Computed values

formula; symmetry; functional; result
Mg2AuAl3; P63/mmc; DFT-r2SCAN; "energy above hull 10 meV/atom; cohesive energy 3.20 eV/atom; states at Fermi level 0.25 per eV per atom; unenhanced Sommerfeld coefficient 3.48 mJ/(mol K²); density 5.11 g/cm³; formation energy with spin-orbit coupling -0.283 eV/atom"
Fe12 P7 Zr2; P-6; DFT-r2SCAN; "energy above hull 9 meV/atom; cohesive energy 4.89 eV/atom; states at Fermi level 0.26 per eV per atom; unenhanced Sommerfeld coefficient 12.8 mJ/(mol K²); density 7.21 g/cm³"
Hf1 Mg1 Sn1 Zn1; Pmmm; DFT-r2SCAN; "energy above hull 113 meV/atom; cohesive energy 3.40 eV/atom; states at Fermi level 0.35 per eV per atom; unenhanced Sommerfeld coefficient 3.32 mJ/(mol K²); density 8.36 g/cm³; formation energy with spin-orbit coupling -0.203 eV/atom"
YSc3P4; Cmmm; DFT-r2SCAN; "energy above hull 24 meV/atom; cohesive energy 5.43 eV/atom; states at Fermi level 0.10 per eV per atom; unenhanced Sommerfeld coefficient 1.84 mJ/(mol K²); density 3.64 g/cm³"